First-principles data

| crystal | symmetry | functional | result |
|---|---|---|---|
| AgCuCoSn | Pmmm | PBEsol | unit-cell volume 57.94 Å³; number of formula units Z 1; volume per atom 14.49 Å³ |
| NiMn2VO6 | P1 | r2SCAN+rVV10 | unit-cell volume (10 atoms) 96.50 Å³ |
| Ir3Zn5 | Cmmm | r2SCAN | unit-cell volume (Z = 2) 218.6 Å³ |
| TaPt3 | Pmmn | PBEsol | unit-cell volume (Z = 2) 122.9 Å³ |
| Ta5Ru6Cu | Immm | r2SCAN | unit-cell volume (Z = 2) 364.6 Å³; volume per atom 15.19 Å³ |
| Zn38PdO40 | P3m1 | HSE06 | unit-cell volume 943.3 Å³; number of formula units Z 1 |
| Pd3In2 | I4/mmm | PBEsol | unit-cell volume 165.8 Å³; number of formula units Z 2 |
| LuScS2Br2 | Pmm2 | rVV10 | unit-cell volume (6 atoms) 160.8 Å³ |
| delafossite CuGaO2 | R-3m | SevenNet-l3i5 (machine-learned potential) | unit-cell volume (hexagonal axes, Z = 3) 136.2 Å³ |
| WMo5 | P4/mmm | MACE-MPA-0 (machine-learned potential) | unit-cell volume (6 atoms) 94.33 Å³ |
| Sc2S | P63mc | PBEsol | unit-cell volume (Z = 2) 119.8 Å³ |
| ordered PbSnSe0.5STe0.5 | Pmmm | LDA | unit-cell volume (8 atoms) 210.9 Å³; volume per atom 26.37 Å³ |
| BeCdHgSe3 | P3m1 | r2SCAN | unit-cell volume 150.5 Å³; number of atoms in the cell 6; volume per atom 25.08 Å³ |
| Cs4HfSnCl12 | R-3m | PBE | unit-cell volume (hexagonal axes, Z = 3) 1840 Å³ |
| TlNpO2(CO3) | P63/mmc | r2SCAN+U | unit-cell volume 244.5 Å³; number of atoms in the cell 16 |
| Zn4TeSe3 | P-43m | vdW-DF-cx | unit-cell volume 198.2 Å³; number of formula units Z 1 |